{"compound": "Na2Sb4O7", "space_group": "C2/c", "system": "calculated at 300 K", "method": "r²SCAN", "lattice thermal conductivity along the a axis [W/(m·K)]": 1.1, "κ_L along b [W/(m·K)]": 1.3, "c-axis lattice thermal conductivity [W/(m·K)]": 1.9}
{"compound": "Ca2CuIn3", "space_group": "Cm", "method": "r²SCAN", "number of electrons in occupied 3d states per Cu atom": 9.8, "centroid of the occupied Cu 3d PDOS (E_F = 0) [eV]": -2.91, "number of electrons in occupied 5s states per In atom": 1.3, "centroid of the occupied In 5s PDOS (E_F = 0) [eV]": -5.65, "number of electrons in occupied 5p states per In atom": 2.7, "centroid of the occupied In 5p PDOS (E_F = 0) [eV]": -2.32}
{"compound": "TiNbS4", "space_group": "C2/m", "method": "r2SCAN+rVV10", "density of electronic states at ε_F [per eV per atom]": 0.39}
{"compound": "ordered HfGe0.125Si0.875", "space_group": "P-1", "method": "r²SCAN", "shear modulus [GPa]": 99, "Young's modulus E [GPa]": 246}
{"compound": "gallium(III) nitride", "system": "(C_{N} + V_{N}) complex", "method": "r²SCAN", "association energy (C_{N}^× + V_{N}^•• ⇌ (C_{N}-V_{N})^••, > 0 is attractive) [eV]": 1.02, "association energy (C_{N}′ + V_{N}^• ⇌ (C_{N}-V_{N})^×, > 0 is attractive) [eV]": 0.63}
{"compound": "MgPd2Si", "space_group": "Cmcm", "method": "r²SCAN", "reflectance at 450 nm [%]": 52, "reflectance at 550 nm [%]": 57, "reflectance at 633 nm [%]": 61, "reflectance at 650 nm [%]": 61}
{"compound": "Ti2AlC MAX phase", "system": "dilute Se solute", "method": "r²SCAN", "remark": "it replaces Al; with a chemical potential of -0.83 eV for the replaced atom", "solution energy referenced to the solute's elemental chemical potential [eV]": -1.77}
{"compound": "YPd", "space_group": "Cmcm", "method": "MS-B86bl", "DOS near E_F (about ±0.2 eV) [states/eV per atom]": 0.666}
{"compound": "C12H7FeNO3S3", "space_group": "P21", "method": "r2SCAN+rVV10", "number of electrons in occupied 2p states per N atom": 3.4, "mean energy of the filled nitrogen 2p states measured from the valence band edge [eV]": -6.00, "number of electrons in occupied 1s states per H atom": 0.6, "mean energy of the filled hydrogen 1s states measured from the valence band edge [eV]": -6.39, "number of electrons in occupied 3d states per Fe atom": 6.8, "mean energy of the filled iron 3d states measured from the valence band edge [eV]": -2.85}
{"compound": "SrCdAsI", "space_group": "R-3m", "system": "+1% biaxial strain in the (0001) plane", "method": "r2SCAN+D3(BJ)", "strain-induced change in total energy [meV/atom]": 1.455, "average in-plane normal stress (+ tensile, − compressive) [GPa]": 0.715}
{"compound": "4H-silicon carbide", "system": "(Mg_{Si} + C_{i}) complex", "method": "HSE06", "remark": "Mg_Si–C_i can rearrange into a lower defect", "magnetic moment (q = +1) [μ_B]": 1, "magnetic moment (q = 0) [μ_B]": 0, "magnetic moment (q = -1) [μ_B]": 1, "magnetic moment (q = -2) [μ_B]": 0}
{"compound": "Hf2ZrN4", "space_group": "Cmcm", "system": "holes", "method": "HSE06 + SOC", "largest ratio of power factor to scattering time at room temperature [×10¹⁰ W/(m K² s)]": 7.8, "largest ratio of power factor to scattering time at 600 K [×10¹⁰ W/(m K² s)]": 20, "largest ratio of power factor to scattering time at 900 K [×10¹⁰ W/(m K² s)]": 37}
{"compound": "LaIr2O6", "space_group": "P-31m", "method": "HSE06", "magnitude of the largest Ir magnetic moment within atomic spheres [μ_B]": 0.66, "magnitude of the largest O magnetic moment within atomic spheres [μ_B]": 0.18}
{"compound": "Ba2AlSi", "space_group": "P21/m", "method": "r²SCAN", "Ba-5d N(E_F) per eV per Ba atom": 0.46, "Al-3p N(E_F) per eV per Al atom": 0.40, "Si-3p N(E_F) per eV per Si atom": 0.13}
{"compound": "Cu2Mg7O9", "space_group": "P-1", "method": "r2SCAN shifted to the HSE06 gap", "direct absorption onset at α = 1 μm⁻¹ [eV]": 3.66, "theoretical blueshift of the absorption onset from the bandgap [eV]": 0.06, "direct absorption onset at α = 10 μm⁻¹ [eV]": 3.79, "linear absorption coefficient (direct transitions, 589 nm) [per μm]": 0.00, "η_max of an ideal 0.5 μm thick solar cell (direct transitions only) [%]": 0.6}
{"compound": "Eu(NH3)2Br2", "space_group": "C2/m", "method": "r2SCAN+rVV10", "Eu-site V_zz [×10²¹ V/m²]": -16.7, "EFG asymmetry parameter η at the Eu site": 0.27, "magnitude of e²qQ/h at the Eu site [MHz]": 364, "highest NQR transition frequency for Eu [MHz]": 108, "N-site V_zz [×10²¹ V/m²]": -7.11, "EFG asymmetry parameter η at the N site": 0.03}